KNb$_2$O$_4$F$_2$ (space group P3$_2$21, no. 154) / r²SCAN / unit cell volume 385.8 Å³ / number of atoms in the cell 27